Computed values

- NiAs-type scandium monotelluride (No. 194), wavelength: 633, thickness: 10: r²SCAN redness a* 4, yellowness b* -6, chroma C* 7, share of sunlight that a flat surface absorbs 58 %, transmittance of daylight through a film 10 nm thick 65 %, width of the hyperbolic range of photon energy 0.00 eV